First-principles data

ZrIn2Br4Cl2 [C2/m, no. 12]; r2SCAN+rVV10; ΔE_hull: 1 meV/atom; atomization energy per atom: 3.60 eV/atom; mass density: 4.37 g/cm³
MoW2S4Te2 [Cm, no. 8], uniaxial strain ε = -1% along [010]; rev-vdW-DF2; conduction-band effective mass: 0.62 mₑ
tetragonal NbAs(001) covered by fcc Pt(100), lattice match 2; r2SCAN+rVV10; minimum interfacial distance: 2.48 angstrom
InGaN2 [Pmc21], Fe on Ga's site, in equilibrium with the phases into which the crystal would decompose; r2SCAN with HSE06 band edges; defect formation energy at mid-gap: 0.39 eV
NbNOF6 [P-1, no. 2]; a learned potential, harmonic, on a structure that the potential relaxed and DFT didn't; lowest Γ-point optical phonon frequency from a machine-learned potential (negative if imaginary): 44 cm⁻¹; MLIP highest zone-center phonon frequency without the non-analytical correction: 2396 cm⁻¹; lowest phonon frequency at cell-doubling wavevectors from a machine-learning potential (negative if imaginary): 33 cm⁻¹; most negative phonon frequency (MLIP, 0 if no imaginary modes): 0 cm⁻¹; maximum phonon frequency (machine-learning potential): 2399 cm⁻¹; average phonon frequency from a machine-learning interatomic potential: 346 cm⁻¹
ordered Hf0.5Zr0.5O2 [Pc, no. 7], Ta at the Hf position complexed with a Hf vacancy defect, ordered alloy phase; DFT-HSE06 (remark: Ta_Hf–v_Hf(-4) may not be converged; Ta_Hf–v_Hf(-5) may not be converged); charge-state transition level (4−/5−) referenced to the VBM: 5.44 eV; charge-state transition level (4−/5−) under the CBM: 0.15 eV
Ni2Sc6Si [Immm, no. 71]; DFT-r2SCAN; density of states at the Fermi energy: 0.68 per eV per atom
AlLaAs2O6 [R-3, no. 148]; DFT-PBEsol; average volume per atom: 12.5 A^3/atom
Zr6RuIn2 [P-62m]; DFT-HSE06; lowest zone-center optical phonon frequency (negative if imaginary): 69.44 cm⁻¹
CrCaKBr6 [P-31c, no. 163]; r2SCAN+U+rVV10; ΔE_hull: 46 meV/atom; mass density: 3.48 g/cm³
Hf6TiMnPd4 [I4mm]; DFT-PBEsol (remark: not the ground state); lattice parameter a: 4.565 angstrom; c: 20.44 angstrom; mass density: 12.47 g/cm³; mean nearest-neighbour distance: 2.773 angstrom; min. Ti–1NN distance: 2.658 angstrom; maximum distance from Ti to its first-shell neighbors: 3.384 angstrom
CuGa3As2Te2 [P-4m2], at 300 K; r2SCAN+rVV10; frequency below which phonons contribute 50% of κL: 45 cm⁻¹; frequency below which phonons contribute 90% of κL: 100 cm⁻¹
Zn3Se2S [Cc], electrons; r2SCAN+SOC; Seebeck coefficient α for a doping density of 1e+18/cm³ at 600 K: -342 μV/K; Seebeck coefficient α for a doping density of 1e+19/cm³ at 600 K: -160 μV/K; Seebeck coefficient α for a doping density of 1e+20/cm³ at 600 K: -49 μV/K
C9H6EuN3O7 [P-1]; r2SCAN+rVV10; Eu 5d orbital occupancy per atom: 1.1; Eu 5d-band center vs. VBM (occupied states): -4.43 eV; Eu 4f orbital occupancy per atom: 6.2; Eu 4f-band center vs. VBM (occupied states): -1.07 eV; C 2p orbital occupancy per atom: 2.2; C 2p-band center vs. VBM (occupied states): -5.72 eV
PdHgSe2 [C2/m, no. 12]; r2SCAN+rVV10; hole effective mass at 14° from [101]: 0.41 mₑ; effective mass of holes in the [10−1] direction: 0.79 mₑ; mh* along b: 1.2 mₑ
cubic ZrMo2(111) covered by fcc Pt(111); r2SCAN+rVV10; interface separation energy: 5.69 J m⁻²; minimum interfacial distance: 2.69 angstrom; Φ(film) − Φ(substrate): 1.16 eV
ScC6As [P63mc, no. 186]; DFT-r2SCAN; magnetization M: 0.00 μ_B/atom
Ni5O6 [C2/m]; r2SCAN+U and HSE06; high-frequency dielectric constant: 6.57; ε_ionic: 5.44; optical index n: 2.56; Δn: 0.347; below-gap reflectance: 0.192; αe: 16.4 Å³ per formula unit
ScAsO4·H2O [P-1, no. 2]; DFT-r2SCAN; As 4p orbital occupancy per atom: 1.1; As 4p-band center vs. VBM (occupied states): -4.37 eV; O 2p orbital occupancy per atom: 5.0; O 2p-band center vs. VBM (occupied states): -2.25 eV
Y(SeO4)Cl [C2/m]; DFT-r2SCAN; ΔEf: -1.91 eV/atom
Ti4O3F9 [C2, no. 5]; DFT-HSE06; high-frequency dielectric constant: 4.23; optical index n: 2.06; Δn: 0.719; below-gap reflectance: 0.119; αe: 27.0 Å³ per formula unit
Al3LaCaO7 [P21, no. 4]; DFT-r2SCAN; O 2p orbital occupancy per atom: 5.2; O 2p-band center vs. VBM (occupied states): -1.77 eV
Zn2CuF8 [C2/m, no. 12], at T = 300 K; DFT-r2SCAN (remark: metallic, and in good metals electrons carry most of the heat; the lattice part leaves out scattering by electrons, so may be too high); phononic part of the thermal conductivity: 2.6 W/(m·K); lattice contribution to thermal conductivity in the isotopically pure limit: 2.6 W/(m·K); lattice thermal conductivity κL for 100 nm grains: 2.1 W/(m·K); thermal diffusivity α (lattice only): 0.84 mm²/s; isochoric heat capacity Cv: 3.15 MJ/(m³ K); anharmonic phonon line width in % of frequency (heat-capacity-weighted average): 6.4
In3Rh2Y2 [C2/m, no. 12]; DFT-r2SCAN; incompressibility: 98 GPa
amorphous C94Si6 at 3.417 g/cm³; r2SCAN+rVV10 (remark: a learned potential made the glass); Young's modulus of elasticity: 816.971 GPa; mean number of nearest neighbours: 3.967; mean bond length: 1.580 angstrom; formation energy E_f: 0.612 eV/atom; pressure (p): 17.721 GPa
γ-InSe [R3m]; AM05 (remark: it relaxed far from the starting structure); average volume per atom: 46.1 A^3/atom
MgSeO3 [Pnma], C on O's site, site 8d at 0.18 0.08 0.36; DD-RSH-CAM; charge-state transition level (4+/2+) referenced to the VBM: 2.51 eV; charge-state transition level (4+/2+) under the CBM: 4.59 eV; charge-state transition level (2+/+) referenced to the VBM: 2.74 eV; charge-state transition level (2+/+) under the CBM: 4.36 eV; charge-state transition level (−/2−) referenced to the VBM: 3.98 eV; charge-state transition level (−/2−) under the CBM: 3.12 eV
V3Ti3ScMgN8 [R-3m, no. 166]; DFT-r2SCAN; ΔEf: -1.61 eV/atom
wurtzite AlP [P63mc], -0.75% biaxial strain in the (0001) plane; DFT (LDA); average volume per atom: 19.9 A^3/atom
Al2Ga3P2Sb3 [I-4m2, no. 119], lattice parameters set to Ga3Al2As2Sb3 values; DFT-PBEsol (remark: doubtful: the gap is so narrow that the bands may be crossed or inverted); computed smallest direct gap: 0.098 eV
Sr2Ca2SbBiO [I4mm], +1% uniaxial strain along [001]; MS-PBEl; average volume per atom: 29.4 A^3/atom
La8Ag2Zn [C2/m]; DFT-r2SCAN; N_5d(EF) of La in states/(eV·La atom): 1.13; N_4f(EF) of La in states/(eV·La atom): 0.13; N_4d(EF) of Ag in states/(eV·Ag atom): 0.070; N_3d(EF) of Zn in states/(eV·Zn atom): 0.020